With r2SCAN+rVV10, we obtain for Si-Al-O-N glass (cation ratio Si:Al = 90:10, N/(N+O) = 0.9) (remark: a learned potential made the glass) a Cahill-Pohl minimum thermal conductivity at 300 K of 1.6 W/(m K), a Cahill-Pohl minimum thermal conductivity at high temperature of 2.3 W/(m K), a longitudinal speed of sound of 9.73 km/s and a transverse speed of sound of 5.61 km/s.

With r2SCAN+rVV10, we obtain for ZnGeWOx glass (Zn:Ge:W = 56:30:14) (remark: a learned potential made the glass) a Cahill-Pohl minimum thermal conductivity at 300 K of 0.81 W/(m K), a Cahill-Pohl minimum thermal conductivity at high temperature of 0.88 W/(m K), a longitudinal speed of sound of 4.19 km/s and a transverse speed of sound of 2.26 km/s.

Calculations on NbTiTaOx glass (Nb:Ti:Ta = 35:35:30) with r2SCAN+rVV10 (remark: a learned potential made the glass) yield a Cahill-Pohl minimum thermal conductivity at 300 K of 0.89 W/(m K), a Cahill-Pohl minimum thermal conductivity at high temperature of 0.98 W/(m K), a longitudinal speed of sound of 4.74 km/s and a transverse speed of sound of 2.59 km/s.

With r2SCAN+rVV10, we obtain for Ge–Si–Te glass (21 at.% Ge, 40 at.% Si and 39 at.% Te) (remark: a learned potential made the glass; its conductivities tend to be high) a Cahill-Pohl minimum thermal conductivity at 300 K of 0.41 W/(m K), a Cahill-Pohl minimum thermal conductivity at high temperature of 0.42 W/(m K), a longitudinal speed of sound of 3.30 km/s and a transverse speed of sound of 1.89 km/s.

Calculations on Si0.877N0.123:H glass (27 at.% H, density 2.388 g/cm³) with r2SCAN+rVV10 (remark: a learned potential made the glass) yield a Cahill-Pohl minimum thermal conductivity at 300 K of 1.2 W/(m K), a Cahill-Pohl minimum thermal conductivity at high temperature of 1.6 W/(m K), a longitudinal speed of sound of 7.55 km/s and a transverse speed of sound of 4.18 km/s.

Calculations on HfSiAlOx glass (Hf:Si:Al = 40:34:26) with r2SCAN+rVV10 (remark: a learned potential made the glass) yield a Cahill-Pohl minimum thermal conductivity at 300 K of 0.98 W/(m K), a Cahill-Pohl minimum thermal conductivity at high temperature of 1.1 W/(m K), a longitudinal speed of sound of 5.09 km/s and a transverse speed of sound of 2.81 km/s.

Calculations on Ge–As–Te glass (11 at.% Ge, 40 at.% As and 49 at.% Te) with r2SCAN+rVV10 (remark: a learned potential made the glass; its conductivities tend to be high) yield a Cahill-Pohl minimum thermal conductivity at 300 K of 0.26 W/(m K), a Cahill-Pohl minimum thermal conductivity at high temperature of 0.26 W/(m K), a longitudinal speed of sound of 2.27 km/s and a transverse speed of sound of 1.21 km/s.

Calculations on SiCN glass (atomic ratio Si:C:N = 9:85:6, density 3.176 g/cm³) with r2SCAN+rVV10 (remark: a learned potential made the glass; the glass is under strong stress) yield a Cahill-Pohl minimum thermal conductivity at 300 K of 1.9 W/(m K), a Cahill-Pohl minimum thermal conductivity at high temperature of 4.7 W/(m K), a longitudinal speed of sound of 14.2 km/s and a transverse speed of sound of 8.60 km/s.